r2SCAN meta-GGA predicts that Ba7Ti32TeO72 (Amm2) has a cell volume (Z = 2) of 2796 Å³.
r2SCAN meta-GGA predicts that Fe2 Rh3 Si1 (P-3m1, #164) has a cell volume (Z = 1) of 77.88 Å³.
PET-MAD-S 1.6 (machine-learned potential) predicts that As1 In3 Sb2 (P-3m1, #164) has a cell volume (6 atoms) of 158.2 Å³.
r2SCAN+rVV10 gives Ag2 Ba1 S4 Si1 (I222, #23) a cell volume of 362.4 Å³ and a number of atoms in the cell of 16.
rev-vdW-DF2 gives body-centered cubic K a cell volume of 140.6 Å³ and a number of atoms in the cell of 2.
BEEF-vdW predicts that Mg2IrCu3 (R-3m) has a cell volume (hexagonal axes) of 273.8 Å³, a number of formula units Z of 3 and a volume per atom of 15.21 Å³.
r2SCAN0 predicts that zinc-blende CdS (F-43m, #216) has a cell volume of 201.1 Å³ and a number of formula units Z of 4.
HSE06 hybrid DFT predicts that Hg2 S3 Sn4 Te3 (Pm, #6) has a cell volume of 356.7 Å³ and a number of formula units Z of 1.
r2SCAN meta-GGA predicts that Na4 S1 Se4 W1 (P21/c, #14) has a cell volume of 1099 Å³ and a number of atoms in the cell of 40.
r2SCAN+rVV10 gives H2 O3 Ti1 (Imm2, #44) a cell volume (Z = 2) of 105.0 Å³.
DFT (PBE) gives Hf1 O6 Pb2 Ti1 (R3m, #160) a cell volume (hexagonal axes) of 412.0 Å³ and a number of atoms in the cell of 30.
optB88-vdW predicts that Lu1 Na1 S2 (R-3m, #166) has a cell volume (hexagonal axes, Z = 3) of 259.1 Å³ and a volume per atom of 21.59 Å³.
r2SCAN meta-GGA predicts that Cu1 Ni1 Sn2 (Pmma, #51) has a cell volume (Z = 2) of 141.9 Å³.
BLYP predicts that Ti2GaN MAX phase has a cell volume of 108.8 Å³ and a number of atoms in the cell of 8.
DFT (PBE) predicts that Ir1 Mo1 O5 (Amm2, #38) has a cell volume of 185.1 Å³ and a number of atoms in the cell of 14.
r2SCAN meta-GGA gives Nb5N4 (P321) a cell volume of 634.5 Å³ and a number of atoms in the cell of 54.
MACE-MPA-0 (machine-learned potential) predicts that Ti2Pt3Zn2 (R-3m) has a cell volume (hexagonal axes) of 344.7 Å³ and a number of atoms in the cell of 21.
LAK gives alpha-AgGaO2 (R-3m) a cell volume (hexagonal axes) of 150.7 Å³ and a number of formula units Z of 3.
DFT (PBEsol) gives Ga7P3Sb4 (R3m) a cell volume (hexagonal axes, 42 atoms) of 1043 Å³ and a volume per atom of 24.83 Å³.
rev-vdW-DF2 gives Mo1 S3 Se3 Ti1 Zr1 (R3, #146) a cell volume (hexagonal axes, 27 atoms) of 554.5 Å³.
r2SCAN meta-GGA gives Hf1 Ru2 Sb2 Zr1 (P-4m2, #115) a cell volume of 125.0 Å³, a number of formula units Z of 1 and a volume per atom of 20.83 Å³.
r2SCAN meta-GGA gives Li1 Na1 O6 Os2 (R32, #155) a cell volume (hexagonal axes) of 686.4 Å³ and a number of formula units Z of 6.
optB88-vdW predicts that hcp Dy (P63/mmc) has a cell volume of 61.50 Å³ and a number of atoms in the cell of 2.
DFT (PBEsol) predicts that chalcopyrite CdSnSb2 has a cell volume of 548.4 Å³ and a number of atoms in the cell of 16.